First-principles data

NaKCd2As2 [P4mm]
functional: PBEsol
conventional cell volume: 151.6 Å³
number of atoms in the cell: 6

perovskite Sc3AlN
functional: PBEsol
conventional cell volume: 83.50 Å³
number of atoms in the cell: 5
volume per atom: 16.70 Å³